| Formula | Symmetry | System | experimental value | Functional | Remark | Result |
|---|---|---|---|---|---|---|
| monoclinic Cr$_2$ZrS$_4$ (chromium zirconium sulfide) | C2/m | spin-restricted | - | vdW-DF2 | - | density of electronic states g(E) within roughly 0.4 eV on either side of the Fermi level 0.871 states/eV per atom |
| orthorhombic Ta-V-Pt compound TaV$_2$Pt | Ama2 | - | - | DFT-r2SCAN | - | elastic tensor component C$_{44}$ 150 GPa; elastic tensor component C$_{55}$ 92.3 GPa; elastic tensor component C$_{66}$ 93.1 GPa |
| trigonal Pt$_5$Te$_7$ (platinum telluride) | P3m1 | - | - | r2SCAN+D4 | - | density ρ 9.89 g/cm³; energy above the lowest-energy combination of other phases 218 meV per atom; D(E$_F$) 0.50 per eV per atom |
| monoclinic CdBiS$_2$Br | C2/m | Pb on the Bi site ($\mathrm{Pb_{Bi}}$), Δμ at the growth limit of lowest defect ΔH$_f$ | - | r2SCAN with HSE06 band edges | further charges may be stable | energy of formation for net charge +1 with the electron chemical potential at the VBM 0.96 eV; energy of formation for net charge -1 with the electron chemical potential at the VBM 1.76 eV |
| hexagonal Ni$_3$Sb (nickel antimonide) | P6$_3$/mmc | - | - | DFT-HSE06 | - | calculated energy band gap 0.00 eV |
| KF·4H2O | P21/c | - | - | r2SCAN+SOC | - | spin-splitting energy ΔE (VB) 0.00 meV; spin-splitting parameter α of the valence band 0.00 eV Å; conduction-electron spin splitting 0.00 meV; SOC-induced spin-splitting parameter α (conduction band) 0.00 eV Å |
| monoclinic C$_{12}$H$_{10}$Cl$_2$N$_4$Zn | C2/c | - | - | r2SCAN+rVV10 shifted to the HSE06 gap | - | direct absorption edge (α = 1 μm⁻¹) 4.48 eV; calculated E$_{onset}$ − E$_g$ 0.09 eV; direct absorption edge (α = 10 μm⁻¹) 4.51 eV; direct absorption coefficient at 589 nm 0.00 per μm; ideal solar cell efficiency for a 0.5 μm thick absorber with direct absorption only 0.0 % |
| Na2PuTiSe4 | P2/m | - | - | DFT-r2SCAN | - | average QTAIM atomic volume of Na 9.5 Å^3; average QTAIM atomic volume of Pu 20.4 Å^3; average QTAIM atomic volume of Ti 11.6 Å^3; average QTAIM atomic volume of Se 35.1 Å^3 |
| orthorhombic GeF$_2$(011) with a tetragonal TiAlN$_2$(001) [rock salt (100)] overlayer | - | - | - | r2SCAN+rVV10 | - | minimum interfacial distance 1.73 Å; dipole potential step across the interface -0.94 eV |
| tetragonal ordered Cd$_{0.2}$Zn$_{0.8}$Se | I$\bar{4}$m2 | - | - | DFT-r2SCAN | - | specific heat at constant volume at 298 K 0.309 J/(g K) |
| InAs2Te4 | R-3m | - | - | r2SCAN+rVV10 | - | K$_0$ 38 GPa |
| tetragonal AlAgGeTe$_4$ | I$\bar{4}$ | - | - | r2SCAN+rVV10 and r2SCAN | - | max. longitudinal piezo coefficient e 0.11 C/m2; largest longitudinal piezoelectric charge coefficient 2.9 pC/N; highest piezoelectric d constant for shear deformation 8.7 pC/N; magnitude of the piezoelectric charge constant under hydrostatic pressure 0.0 pC/N; longitudinal piezoelectric g constant maximised over direction 26.2 mV m/N; maximum thickness-mode electromechanical coupling coefficient k_t² 0.2 % |
| amorphous Te$_{73}$In$_{19}$Sb$_8$ | - | - | - | r2SCAN+rVV10 | a learned potential made the glass | density ρ 5.771 g/cm³; E-modulus 22.407 GPa; average number of nearest neighbors per atom 2.877; bond length averaged over all bonds 2.870 Å; formation energy E$_f$ -0.118 eV atom⁻¹ |
| orthorhombic YRhSi$_2$ (yttrium rhodium silicide) | Cmcm | - | - | DFT-r2SCAN | - | electric field gradient V$_{zz}$ at Y 3.40 ×10²¹ V/m²; η$_Q$(Y) 0.17; electric field gradient V$_{zz}$ at Rh 1.11 ×10²¹ V/m²; η$_Q$(Rh) 0.07 |
| tetragonal Bi$_2$OS$_2$ | P4/nmm | - | - | HSE06+SOC | - | intrinsic electrical conductivity divided by the relaxation time at 300 K 4.2e-05 ×10¹⁸ per Ω m s; intrinsic electrical conductivity divided by the relaxation time at 600 K 0.040 ×10¹⁸ per Ω m s; intrinsic electrical conductivity divided by the relaxation time at 900 K 0.45 ×10¹⁸ per Ω m s |
| cubic ordered Ba$_{0.5}$Ca$_{0.5}$GeO$_3$ | Fm$\bar{3}$m | same cell size and shape as BaSrGe$_2$O$_6$ | - | HSE12 | - | calculated energy band gap 2.15 eV |
| monoclinic ordered GeS$_{0.5}$Te$_{0.5}$ | Cm | biaxial ε$_∥$ = +1.5%, (100) plane | - | SevenNet-l3i5 (machine-learned potential) | doubtful: it relaxed to a cell whose proportions differ from the given one's by over 8% | strain-induced change in total energy 2.254 meV per atom; ⟨σ$_∥$⟩ (tension positive) 0.970 GPa |
| trigonal RbPbInCl$_6$ (rubidium lead indium chloride) | P$\bar{3}$1c | - | - | r2SCAN+rVV10 | - | E$_{form}$ -1.64 eV atom⁻¹ |
| trigonal NaCa$_3$Mn$_4$Te$_8$ (sodium calcium manganese telluride) | P$\bar{3}$m1 | - | - | DFT-r2SCAN | - | density ρ 5.09 g/cm³; cohesive energy per atom 3.47 eV atom⁻¹; D(E$_F$) 0.232 per eV per atom |
| tetragonal MnK$_2$Br$_4$Cl$_2$ | I4/mmm | - | - | r2SCAN+U+rVV10 | - | electric field gradient V$_{zz}$ at Cl 18.4 ×10²¹ V/m²; η$_Q$(Cl) 0.00; modulus of the chlorine nuclear quadrupole coupling e²Qq/h 36.4 MHz; maximum chlorine nuclear quadrupole resonance (NQR) frequency 18.2 MHz |
| trigonal Pd-Cu-Ag compound Pd$_7$CuAg$_4$ | P$\bar{3}$m1 | - | - | DFT-r2SCAN | - | unscreened Drude plasma energy 5.95 eV; smallest principal value of unscreened ħω_p 4.87 eV; plasmonic quality factor −ε$_1$/ε$_2$ at 633 nm 0.57; solar absorptance α$_s$ (opaque) 32 %; visible transmittance T$_{vis}$ at a film thickness of 10 nm 29 %; energy width ΔE of the hyperbolic window 0.00 eV |
| orthorhombic Sr$_3$Ga$_2$P$_4$ (strontium gallium phosphide) | Pnnm | p-type conduction | - | r2SCAN+SOC | The undoped crystal's own electrons and holes change the coefficient by 10 μV/K or more up to 10¹⁹ per cm³ at 900 K, and the second set's often at heavier doping and lower temperature too. Those values hang on the gap, and on giving electrons and holes the same relaxation time. r2SCAN usually makes a gap too narrow. HSE06 gives these bands a gap of 1.20 eV | maximum PF/τ at 300 K 7.3 ×10¹⁰ W/(m K² s); maximum PF/τ at 600 K 16 ×10¹⁰ W/(m K² s); maximum PF/τ at 900 K 23 ×10¹⁰ W/(m K² s) |
| wurtzite AlN | P63mc | - | refractive index = 2.2 (at 400 nm, in the basal plane, 300 K), refractive index = 2.16 (wurtzite, at 1550 nm, along c) | DFT-r2SCAN | - | ordinary refractive index 2.034; n$_c$ 2.081 |
| C28H38Br2Cu2N2P2PtS2 | P-1 | - | - | r2SCAN+rVV10 | - | electric field gradient V$_{zz}$ at N -7.78 ×10²¹ V/m²; η$_Q$(N) 0.02; modulus of the nitrogen nuclear quadrupole coupling e²Qq/h 3.84 MHz; maximum nitrogen nuclear quadrupole resonance (NQR) frequency 2.90 MHz; electric field gradient V$_{zz}$ at Cu -6.09 ×10²¹ V/m²; η$_Q$(Cu) 0.81 |